First-principles data

Calculations on Mn3Mo (space group Immm) (-1.6% biaxial strain in the (001) plane) with PBEsol+DMFT yield a Sommerfeld constant of 55.64 mJ/(mol K²). With r2SCAN+rVV10, we obtain for Cu2CrTe4 (space group P-42m) an E above hull of 196 meV atom⁻¹, a cohesive energy of 3.18 eV/atom, a density of states at the Fermi energy of 0.45 per eV per atom, a Sommerfeld parameter γ from the bare DOS at EF of 7.42 mJ/(mol K²), a calculated density of 6.21 g/cm³ and a formation energy per atom including spin-orbit coupling of -0.029 eV/atom.